PbHfSe3 (lead hafnium selenide) [Pnma, orthorhombic] was studied in G0W0 from r²SCAN (with r²SCAN's spin-orbit coupling added), where its theoretical spin-orbit-corrected G0W0 minimum direct gap equals 1.76 eV and its theoretical offset of the smallest direct gap above the band gap in G0W0 with SOC equals 0.00 eV.

HgCdTe2 (mercury cadmium telluride) [I-42d, tetragonal] was studied in G0W0 from r²SCAN (with r²SCAN's spin-orbit coupling added), where its theoretical spin-orbit-corrected G0W0 minimum direct gap equals 0.48 eV and its theoretical offset of the smallest direct gap above the band gap in G0W0 with SOC equals 0.00 eV.